* trigonal HfZrMoS6 (space group P-31c, trigonal): rev-vdW-DF2 (remark: doubtful: the cells may be in different spin or electronic states, so their differences needn't come from the stated change; another spin order may be lower) total magnetic moment per formula unit 1.56 Bohr magnetons
* orthorhombic CsHgScTe3 (space group Cmcm, orthorhombic): r2SCAN meta-GGA magnetic moment 0.00 μB/formula unit
* cubic MnFePd6 (space group Fm-3m, cubic): DFT (PBEsol) (remark: another spin order may be lower) magnetic moment 9.00 μB/formula unit
* orthorhombic MoWFe8 (space group Cmmm, orthorhombic): DFT (PBEsol) (remark: doubtful: it relaxed to a cell whose proportions differ from the given one's by over 8%; another spin order may be lower) total magnetic moment 16.87 μB per formula unit